Computed values

SevenNet-l3i5 (machine-learned potential) run on Ni2Ir3 [C2/m] finished: unit cell volume (10 atoms) = 131.4 Å³
DFT (r2SCAN) run on strontium zirconium selenide [P63/mmc] finished: unit cell volume = 279.2 Å³, number of formula units Z = 2
DFT (r2SCAN) run on Sn2NaAs2 [C2/m] finished: unit cell volume = 260.2 Å³, number of atoms in the cell = 10, volume per atom = 26.02 Å³
DFT (r2SCAN) run on Ni3Zr2 [Fdd2] finished: unit cell volume (40 atoms) = 601.6 Å³, volume per atom = 15.04 Å³
MS2 run on HfCuAl5 [P4/mmm] finished: unit cell volume (Z = 1) = 114.7 Å³, volume per atom = 16.39 Å³
PET-OMAD-S (machine-learned potential) run on ordered Ga0.5Al0.5 [Cmmm] finished: unit cell volume (16 atoms) = 267.2 Å³
MACE-MPA-0 (machine-learned potential) run on ZnCu2Ni [P4/mmm] finished: unit cell volume (4 atoms) = 48.31 Å³, volume per atom = 12.08 Å³
rigid-ion Morse (force field) run on Zn2MgO3 [Cmc21] finished: unit cell volume = 282.5 Å³, number of formula units Z = 4